DFT results

1. PuAc3Rb3O8 in R-3m: r²SCAN+U average atomic basin volume of rubidium from Bader analysis 26.9 Å3, average atomic basin volume of actinium from Bader analysis 23.6 Å3, average atomic basin volume of plutonium from Bader analysis 17.1 Å3, average atomic basin volume of oxygen from Bader analysis 18.2 Å3
2. Ir2CoSi in Cmcm: r2SCAN average atomic basin volume of iridium from Bader analysis 17.1 Å3, average atomic basin volume of cobalt from Bader analysis 9.9 Å3, average atomic basin volume of silicon from Bader analysis 7.8 Å3
3. MoKCs2Br6 in Fm-3m: r²SCAN+U+rVV10 average atomic basin volume of cesium from Bader analysis 42.1 Å3, average atomic basin volume of potassium from Bader analysis 19.1 Å3, average atomic basin volume of molybdenum from Bader analysis 15.0 Å3, average atomic basin volume of bromine from Bader analysis 40.4 Å3
4. Au9Pd2La3 in Immm: r2SCAN average atomic basin volume of lanthanum from Bader analysis 21.2 Å3, average atomic basin volume of palladium from Bader analysis 17.5 Å3, average atomic basin volume of gold from Bader analysis 22.3 Å3
5. LaScNi4 in F-43m: r2SCAN average atomic basin volume of lanthanum from Bader analysis 19.3 Å3, average atomic basin volume of scandium from Bader analysis 11.2 Å3, average atomic basin volume of nickel from Bader analysis 14.7 Å3
6. Al8CoY2 in P4/mmm: r2SCAN average atomic basin volume of yttrium from Bader analysis 15.3 Å3, average atomic basin volume of cobalt from Bader analysis 30.2 Å3, average atomic basin volume of aluminum from Bader analysis 16.9 Å3
7. Ag6F5 in C2/m: r2SCAN average atomic basin volume of silver from Bader analysis 16.6 Å3, average atomic basin volume of fluorine from Bader analysis 11.7 Å3
8. IrLa3Br3 in I4_132: r²SCAN+rVV10 average atomic basin volume of lanthanum from Bader analysis 23.7 Å3, average atomic basin volume of iridium from Bader analysis 35.1 Å3, average atomic basin volume of bromine from Bader analysis 38.2 Å3
9. Pd6Sb2Se in P-62m: r2SCAN average atomic basin volume of palladium from Bader analysis 16.7 Å3, average atomic basin volume of antimony from Bader analysis 17.8 Å3, average atomic basin volume of selenium from Bader analysis 17.1 Å3
10. LiB5O9H2 in P2_1/c: r2SCAN average atomic basin volume of lithium from Bader analysis 3.3 Å3, average atomic basin volume of hydrogen from Bader analysis 1.7 Å3, average atomic basin volume of boron from Bader analysis 1.5 Å3, average atomic basin volume of oxygen from Bader analysis 17.0 Å3
11. SnGaIrCa in Cmc2_1: r2SCAN average atomic basin volume of calcium from Bader analysis 13.6 Å3, average atomic basin volume of iridium from Bader analysis 26.3 Å3, average atomic basin volume of gallium from Bader analysis 18.0 Å3, average atomic basin volume of tin from Bader analysis 24.7 Å3
12. paraelectric hexagonal YMnO3 in P63/mmc: r²SCAN+U average atomic basin volume of yttrium from Bader analysis 12.0 Å3, average atomic basin volume of manganese from Bader analysis 9.4 Å3, average atomic basin volume of oxygen from Bader analysis 13.7 Å3
13. K3Sc2NpS6 in C2/m: r2SCAN average atomic basin volume of potassium from Bader analysis 20.8 Å3, average atomic basin volume of scandium from Bader analysis 10.5 Å3, average atomic basin volume of neptunium from Bader analysis 20.7 Å3, average atomic basin volume of sulfur from Bader analysis 31.7 Å3
14. Ca5AuPb4 in P4/mmm: r2SCAN average atomic basin volume of calcium from Bader analysis 15.4 Å3, average atomic basin volume of gold from Bader analysis 34.7 Å3, average atomic basin volume of lead from Bader analysis 42.8 Å3
15. ZnCd2NaF8 in Cmmm: r2SCAN average atomic basin volume of sodium from Bader analysis 8.4 Å3, average atomic basin volume of cadmium from Bader analysis 14.3 Å3, average atomic basin volume of zinc from Bader analysis 7.7 Å3, average atomic basin volume of fluorine from Bader analysis 15.3 Å3
16. Ta3V3Ir2 in Pmm2: r2SCAN average atomic basin volume of tantalum from Bader analysis 14.5 Å3, average atomic basin volume of vanadium from Bader analysis 11.0 Å3, average atomic basin volume of iridium from Bader analysis 23.1 Å3
17. SnAuSbTe3 in P2_1/m: r²SCAN+rVV10 average atomic basin volume of gold from Bader analysis 22.0 Å3, average atomic basin volume of tin from Bader analysis 25.6 Å3, average atomic basin volume of antimony from Bader analysis 24.7 Å3, average atomic basin volume of tellurium from Bader analysis 35.6 Å3
18. Pt5Pd in P4/mmm: r2SCAN average atomic basin volume of palladium from Bader analysis 13.9 Å3, average atomic basin volume of platinum from Bader analysis 15.5 Å3
19. Nb14WIr in Cmmm: r2SCAN average atomic basin volume of niobium from Bader analysis 17.0 Å3, average atomic basin volume of tungsten from Bader analysis 20.1 Å3, average atomic basin volume of iridium from Bader analysis 22.8 Å3
20. ZrHf3N2 in C2/m: r2SCAN average atomic basin volume of hafnium from Bader analysis 17.5 Å3, average atomic basin volume of zirconium from Bader analysis 15.9 Å3, average atomic basin volume of nitrogen from Bader analysis 12.1 Å3
21. V5TiC4 in C2/m: r2SCAN average atomic basin volume of titanium from Bader analysis 7.4 Å3, average atomic basin volume of vanadium from Bader analysis 10.6 Å3, average atomic basin volume of carbon from Bader analysis 11.1 Å3
22. InPbKBr6 in P-31c: r²SCAN+rVV10 average atomic basin volume of potassium from Bader analysis 22.2 Å3, average atomic basin volume of lead from Bader analysis 25.7 Å3, average atomic basin volume of indium from Bader analysis 15.2 Å3, average atomic basin volume of bromine from Bader analysis 41.4 Å3
23. VAlSbO6 in P4_2nm: r²SCAN+U average atomic basin volume of aluminum from Bader analysis 3.2 Å3, average atomic basin volume of vanadium from Bader analysis 6.8 Å3, average atomic basin volume of antimony from Bader analysis 8.8 Å3, average atomic basin volume of oxygen from Bader analysis 11.9 Å3
24. C4H11B10ClNO3Re in P1: r²SCAN+rVV10 average atomic basin volume of nitrogen from Bader analysis 11.7 Å3, average atomic basin volume of hydrogen from Bader analysis 10.0 Å3, average atomic basin volume of rhenium from Bader analysis 13.5 Å3, average atomic basin volume of boron from Bader analysis 5.5 Å3, average atomic basin volume of carbon from Bader analysis 11.2 Å3, average atomic basin volume of oxygen from Bader analysis 18.0 Å3